We ran r²SCAN+rVV10 on MnS2 [P-3m1] and found that its K/G is 1.49, its longitudinal elastic wave velocity (v_l) is 4.42 km/s, its shear sound velocity is 2.63 km/s, its Debye sound velocity v_D is 2.91 km/s, its θ_D is 329 K and its glass limit of κ_lat is 0.78 W/(m K).

When YAg3Al2 [Cmmm] is calculated with DFT-r2SCAN (remark: metallic, and in good metals electrons carry most of the heat), the K/G is 1.90, the longitudinal elastic wave velocity (v_l) is 4.98 km/s, the shear sound velocity is 2.77 km/s, the Debye sound velocity v_D is 3.08 km/s, the θ_D is 344 K and the glass limit of κ_lat is 0.82 W/(m K).

We ran r²SCAN+U+rVV10 on pakhomovskyite (Co3(PO4)2·8H2O) and found that its K/G is 1.77, its longitudinal elastic wave velocity (v_l) is 5.68 km/s, its shear sound velocity is 3.22 km/s, its Debye sound velocity v_D is 3.58 km/s, its θ_D is 536 K and its glass limit of κ_lat is 1.7 W/(m K).

When alpha-BrNTi is calculated with r²SCAN+rVV10, the K/G is 1.39, the longitudinal elastic wave velocity (v_l) is 4.73 km/s, the shear sound velocity is 2.86 km/s, the Debye sound velocity v_D is 3.17 km/s, the θ_D is 358 K and the glass limit of κ_lat is 0.84 W/(m K).

When ordered In0.875Ga0.125P [No. 216] is calculated with r²SCAN+rVV10, the K/G is 2.02, the longitudinal elastic wave velocity (v_l) is 5.05 km/s, the shear sound velocity is 2.76 km/s, the Debye sound velocity v_D is 3.08 km/s, the θ_D is 314 K and the glass limit of κ_lat is 0.69 W/(m K).

We ran DFT-r2SCAN on ZrPdAuIn [F-43m] (remark: metallic, and in good metals electrons carry most of the heat) and found that its K/G is 5.23, its longitudinal elastic wave velocity (v_l) is 4.01 km/s, its shear sound velocity is 1.56 km/s, its Debye sound velocity v_D is 1.77 km/s, its θ_D is 199 K and its glass limit of κ_lat is 0.57 W/(m K).

We ran DFT-r2SCAN on ScMg2Pd [Cmcm] (remark: metallic, and in good metals electrons carry most of the heat) and found that its K/G is 2.89, its longitudinal elastic wave velocity (v_l) is 4.95 km/s, its shear sound velocity is 2.41 km/s, its Debye sound velocity v_D is 2.71 km/s, its θ_D is 296 K and its glass limit of κ_lat is 0.73 W/(m K).

We ran DFT-r2SCAN on AsMnNdO [No. 129] and found that its K/G is 1.78, its longitudinal elastic wave velocity (v_l) is 4.53 km/s, its shear sound velocity is 2.57 km/s, its Debye sound velocity v_D is 2.86 km/s, its θ_D is 321 K and its glass limit of κ_lat is 0.77 W/(m K).

We ran DFT-r2SCAN on CaCu2F8 [I422] and found that its K/G is 5.56, its longitudinal elastic wave velocity (v_l) is 3.64 km/s, its shear sound velocity is 1.38 km/s, its Debye sound velocity v_D is 1.57 km/s, its θ_D is 198 K and its glass limit of κ_lat is 0.64 W/(m K).

When Cu4Hf3Ni2 [No. 189] is calculated with DFT-r2SCAN (remark: metallic, and in good metals electrons carry most of the heat), the K/G is 2.92, the longitudinal elastic wave velocity (v_l) is 4.51 km/s, the shear sound velocity is 2.19 km/s, the Debye sound velocity v_D is 2.46 km/s, the θ_D is 300 K and the glass limit of κ_lat is 0.83 W/(m K).

We ran r²SCAN+rVV10 on Ag2BaBiSb [No. 129] (remark: metallic, and in good metals electrons carry most of the heat) and found that its K/G is 2.55, its longitudinal elastic wave velocity (v_l) is 3.23 km/s, its shear sound velocity is 1.64 km/s, its Debye sound velocity v_D is 1.84 km/s, its θ_D is 181 K and its glass limit of κ_lat is 0.39 W/(m K).

When Be2Te3Zn [No. 9] is calculated with DFT-r2SCAN, the K/G is 1.57, the longitudinal elastic wave velocity (v_l) is 4.42 km/s, the shear sound velocity is 2.60 km/s, the Debye sound velocity v_D is 2.88 km/s, the θ_D is 295 K and the glass limit of κ_lat is 0.63 W/(m K).

When CrF6Ni [No. 148] is calculated with r²SCAN+U, the K/G is 0.97, the longitudinal elastic wave velocity (v_l) is 4.68 km/s, the shear sound velocity is 3.09 km/s, the Debye sound velocity v_D is 3.38 km/s, the θ_D is 443 K and the glass limit of κ_lat is 1.2 W/(m K).

We ran DFT-r2SCAN on Ga3GeIr4Y2 [No. 115] (remark: metallic, and in good metals electrons carry most of the heat) and found that its K/G is 4.90, its longitudinal elastic wave velocity (v_l) is 4.21 km/s, its shear sound velocity is 1.69 km/s, its Debye sound velocity v_D is 1.91 km/s, its θ_D is 217 K and its glass limit of κ_lat is 0.62 W/(m K).

When VSiF6 [R-3] is calculated with r²SCAN+U, the K/G is 0.94, the longitudinal elastic wave velocity (v_l) is 4.84 km/s, the shear sound velocity is 3.21 km/s, the Debye sound velocity v_D is 3.51 km/s, the θ_D is 463 K and the glass limit of κ_lat is 1.2 W/(m K).

When K2NaH2IO6·4H2O [No. 2] is calculated with r²SCAN+rVV10, the K/G is 2.80, the longitudinal elastic wave velocity (v_l) is 4.29 km/s, the shear sound velocity is 2.11 km/s, the Debye sound velocity v_D is 2.37 km/s, the θ_D is 328 K and the glass limit of κ_lat is 1.0 W/(m K).